| Compound | Symmetry | Case | Functional | Remark | Result |
|---|---|---|---|---|---|
| CuRh$_{4}$Ca$_{2}$As$_{3}$ | P$\bar{4}$m2 | - | r2SCAN | - | 4d orbital population per Rh atom (occupied states) 8.4; occupied Rh 4d band centre relative to E$_{F}$ -2.82 eV; 3d orbital population per Cu atom (occupied states) 9.7; occupied Cu 3d band centre relative to E$_{F}$ -2.80 eV; 4s orbital population per As atom (occupied states) 1.6; occupied As 4s band centre relative to E$_{F}$ -12.13 eV |
| manganese(IV) chloride | P2/c | - | r2SCAN+U+rVV10 | - | Mn–Cl nearest-neighbor distance 2.18 Å |
| Al$_{2}$Mg$_{3}$Sc$_{2}$ | Cmmm | - | r2SCAN | elastically unstable | second-order elastic constant C$_{11}$ 115 GPa; second-order elastic constant C$_{12}$ 31.9 GPa; second-order elastic constant C$_{13}$ 48.2 GPa; second-order elastic constant C$_{22}$ 117 GPa; second-order elastic constant C$_{23}$ 16.0 GPa; second-order elastic constant C$_{33}$ 92.6 GPa |
| sillenite bismuth silicon oxide | - | As$_\text{Si}$ center | r2SCAN with HSE06 band edges | - | (+/-) level relative to the valence band maximum 2.96 eV |
| I-42d CdSiAs2(110) on F-43m CdTe(110) | - | - | r2SCAN+rVV10 with HSE06 band edges | - | valence band offset E$_{v}$(CdSiAs$_{2}$) − E$_{v}$(CdTe) 0.244 eV; conduction band offset E$_{c}$(CdSiAs$_{2}$) − E$_{c}$(CdTe) 0.406 eV |
| Hg$_{2}$Zn$_{2}$MgS$_{3}$Se$_{2}$ | C2 | - | HSE06 | - | ΔE$_{mix}$ vs. I$\bar{4}$m2 MgZn$_{4}$S$_{3}$Se$_{2}$ and I$\bar{4}$m2 MgHg$_{4}$S$_{3}$Se$_{2}$ 3.004 meV per atom |
| ZrBeN$_{2}$ | P3m1 | - | r2SCAN | - | formation energy -1.37 eV/atom |
| La$_{5}$GeSe$_{4}$ | I4/m | Se$_\text{i}^{×}$ center, pure-element reservoirs, 30-atom supercell | PBEsol | - | E$_{f}$ 0.66 eV |